With r²SCAN, we obtain for ZnLa2 [No. 123] a compression modulus of 36 GPa.

With r2SCAN+U, we obtain for Zn2Cr5P6O24 [No. 2] a C24 of 9.9 GPa, a C25 of -6.8 GPa, a C26 of -12.8 GPa, a C34 of -12.6 GPa, a C35 of -7.3 GPa and a C36 of 3.0 GPa.